Calculated properties

1. CaLaCrMoO6 (space group Pc): r2SCAN+U shear modulus of elasticity 84.5 GPa, Young modulus 220 GPa, Poisson ratio (ν) 0.30, calculated density 5.87 g/cc, bulk modulus 186 GPa, universal anisotropic index 0.34
2. nickel gold fluoride (NiAuF) (space group Pmn21): r2SCAN meta-GGA shear modulus of elasticity 32.5 GPa, Young modulus 84.0 GPa, Poisson ratio (ν) 0.29, calculated density 10.5 g/cc, bulk modulus 65.0 GPa, universal anisotropic index 1.1
3. titanium niobium phosphide (TiNbP) (space group Pnma): r2SCAN meta-GGA shear modulus of elasticity 103 GPa, Young modulus 260 GPa, Poisson ratio (ν) 0.26, calculated density 6.14 g/cc, bulk modulus 183 GPa, universal anisotropic index 0.19
4. tin telluride (SnTe5) (space group C2): r2SCAN meta-GGA shear modulus of elasticity 10 GPa, Young modulus 26 GPa